compound & space group & case & theory & remark & result \\
\hline
Tl2CuBr4 & P4/mmm & - & r²SCAN+rVV10 & - & energy above the convex hull 39 meV per atom; cohesive energy per atom 2.80 eV atom⁻¹; density ρ 5.64 g/cm3; DFT+SOC formation energy -0.637 eV atom⁻¹ \\
FeIr6Cu & P4/mmm & - & PBEsol+DMFT & - & highest long-lived on-site d-electron moment in the paramagnetic (PM) phase 0.826 μB; largest equal-time local magnetic moment of any d shell 2.018 μB; quasiparticle mass renormalisation 1.185 \\
MgTiPdIn & P4mm & - & r2SCAN & - & ρλ along the worst axis 18.2 ×10⁻¹⁶ Ω m²; current spin polarisation P -19 % \\
sapphire (Al2O3) & - & pair made of Al-site La and Al-site Zn & r2SCAN & the host may rearrange around La_Al–Zn_Al(+2) & association energy for (La_Al-Zn_Al)⁺² from La_Al⁺¹ + Zn_Al⁺¹ (> 0 is attractive) 0.00 eV \\
YIrGa & Pnma & - & r2SCAN & - & D(E_F) with spin-orbit interaction 0.55 per eV per atom \\
Hf4Au4InGa3 & P-43m & under an applied pressure of 2 GPa & r2SCAN & - & lowest optical phonon frequency at Γ (imaginary shown as negative) 83.78 cm⁻¹ \\
Mg5ZnSn & P4/mmm & - & r2SCAN & - & Zn 3d PDOS at E_F (states/eV/Zn atom) 0.005; Sn 5s PDOS at E_F (states/eV/Sn atom) 0.027; Sn 5p PDOS at E_F (states/eV/Sn atom) 0.28 \\
PtTiTe2 & P21/c & - & r²SCAN+rVV10 & - & energy above the convex hull 79 meV per atom; cohesive energy per atom 4.71 eV atom⁻¹; density ρ 8.26 g/cm3; DFT+SOC formation energy -0.679 eV atom⁻¹ \\
Ho2In & P63/mmc & - & r2SCAN & metallic, and in good metals electrons carry most of the heat & K/G 1.90; longitudinal elastic wave velocity (v_l) 3.36 km s⁻¹; transverse speed of sound 1.87 km s⁻¹; average acoustic velocity 2.08 km s⁻¹; Debye temperature T_D 205 K; κ_L,min 0.43 W/m·K \\
hexagonal Ni3In & - & (10-10) surface, 4.6 Å thick film & HSE06 & - & net magnetic moment μ 0.57 μ_B/atom \\
Cu3BO3 & R-3c & - & r2SCAN & - & volume per atom 11.7 Å³/atom \\
Ba2ThPuS6 & P21/c & - & r²SCAN+rVV10 & - & plutonium 5f occupation number per atom 5.0; band center ε_5f − E_VBM of occupied Pu states -1.20 eV; sulfur 3p occupation number per atom 4.8; band center ε_3p − E_VBM of occupied S states -1.63 eV \\
face-centered cubic Ag & - & (311) surface, 4.9 Å thick film & HSE06 & - & electronic DOS in a window of about ±0.2 eV centered on the Fermi energy 0.269 states/eV per atom \\
Ru6Co8CuAg & P1 & - & PET-OMat-S (machine-learned potential) & - & volume per atom 12.6 Å³/atom \\
Sc3PdGa2 & - & (101) thin film, roughly 9 Å in thickness, a {310} face of the cubic parent, outermost gallium substituted with lead & r2SCAN & - & computed band-gap energy 0.00 eV \\
Ta2W4Mo & R-3m & - & PET-OMat-S (machine-learned potential) & - & G_Hill 105.8 GPa; Young's modulus (Voigt–Reuss–Hill average) 279.5 GPa; C11 397.9 GPa; C12 189.5 GPa; C13 197.0 GPa; C33 382.8 GPa \\